According to r2SCAN, CIr2La2Si2 (space group No. 12) has a L* of 73, a color coordinate a* of 1, a b* value of 2 and a chroma C* of 2. At the r2SCAN level, Sc6Co7Al16 (space group Fm-3m) shows a L* of 74, a color coordinate a* of 0.00, a b* value of -2 and a chroma C* of 2.